Computed values

Li2BrCl [R3m] (temperature: 300) was studied in Boltzmann equation in PET-MAD, on a structure that the potential relaxed and DFT didn't, where its MLIP-BTE average phonon linewidth normalized by frequency at room temperature equals 3.36 %.